DFT results

According to PBEsol, orthorhombic Co3Mo2Si4 (space group Imm2, #44) (+2.4% biaxial strain in the (001) plane) has a V/N of 14 Å^3/atom. At the r²SCAN+rVV10 level, UCl2F (space group Cmcm) shows a V/N of 24 Å^3/atom.